Computed values

Calculations on MgPd₃H (space group Pm-3m) with r²SCAN yield an energy above hull (E_hull) of 0.0 meV/atom, an E_coh per atom of 3.72 eV per atom, an electronic density of states at the Fermi level N(EF) of 0.65 per eV per atom, a Sommerfeld constant without mass enhancement of 7.60 mJ/(mol K²) and a density ρ of 9.01 g/cc.
With PBEsol+DMFT, we obtain for MgMoMn₂B₄ (space group Pmmm) a Sommerfeld coefficient γ of 19.440 mJ/(mol K²).
Calculations on ErNiSi₃ (space group Cmmm) with r²SCAN yield an energy above hull (E_hull) of 0.0 meV/atom, an electronic density of states at the Fermi level N(EF) of 0.24 per eV per atom, a Sommerfeld constant without mass enhancement of 2.80 mJ/(mol K²) and a density ρ of 6.47 g/cc.
With PBEsol+DMFT, we obtain for Ta2MoWN2 (space group P4mm) a Sommerfeld coefficient γ of 3.324 mJ/(mol K²).
Calculations on Rb₂K₄AuO (space group P1) with r²SCAN yield an energy above hull (E_hull) of 31 meV/atom, an E_coh per atom of 1.89 eV per atom, an electronic density of states at the Fermi level N(EF) of 0.40 per eV per atom, a Sommerfeld constant without mass enhancement of 7.52 mJ/(mol K²), a density ρ of 2.35 g/cc and a formation energy per atom including spin-orbit coupling of -0.485 eV per atom.
Calculations on KPdPS₄ (space group P4₂/mnm) with r²SCAN+rVV10 yield a molar heat capacity at constant volume at 50 K of 49.7 J/(mol K), a molar heat capacity at constant volume at 100 K of 89.6 J/(mol K), a molar heat capacity at constant volume at 200 K of 133.0 J/(mol K), a molar heat capacity at constant volume at 298 K of 151.2 J/(mol K), a molar heat capacity at constant volume at 600 K of 168.0 J/(mol K) and a molar heat capacity at constant volume at 1000 K of 172.2 J/(mol K).
With PBEsol+DMFT, we obtain for CrB-type manganese monoboride (MnB) a Sommerfeld coefficient γ of 18.010 mJ/(mol K²). Experiment gives MnB (Pnma) a Sommerfeld coefficient of 5.48 mJ/(mol K²).
With PBEsol, we obtain for ScZr3O (space group Pm-3m) a lowest optical-branch frequency at the BZ center (negative for an imaginary mode) of 153.6 cm-1, a directionally averaged linear coefficient of thermal expansion (CTE) at 300 K of 7.223 ×10⁻⁶ K⁻¹, an average Grüneisen parameter at 300 K of 1.287, a heat capacity Cp at 300 K of 116.10 J/(mol K) and an entropy at 298.15 K of 150.95 J/(mol K).
With r²SCAN, we obtain for YNiAl₂ (space group Cmcm) an energy above hull (E_hull) of 0.0 meV/atom, an E_coh per atom of 4.67 eV per atom, an electronic density of states at the Fermi level N(EF) of 0.38 per eV per atom, a Sommerfeld constant without mass enhancement of 3.56 mJ/(mol K²) and a density ρ of 4.72 g/cc.
With r²SCAN+U, we obtain for GeMoO₂ (space group P2/c) an energy above hull (E_hull) of 210 meV/atom, an electronic density of states at the Fermi level N(EF) of 0.14 per eV per atom, a Sommerfeld constant without mass enhancement of 1.32 mJ/(mol K²) and a density ρ of 6.15 g/cc.
Calculations on TiAsTe (space group Immm) with r²SCAN yield a molar heat capacity at constant volume at 50 K of 18.3 J/(mol K), a molar heat capacity at constant volume at 100 K of 45.6 J/(mol K), a molar heat capacity at constant volume at 200 K of 65.1 J/(mol K), a molar heat capacity at constant volume at 298 K of 70.2 J/(mol K), a molar heat capacity at constant volume at 600 K of 73.5 J/(mol K) and a molar heat capacity at constant volume at 1000 K of 74.4 J/(mol K).
Calculations on TaCoGe (space group P4₂/mmc) with PBEsol+DMFT yield a Sommerfeld coefficient γ of 4.674 mJ/(mol K²).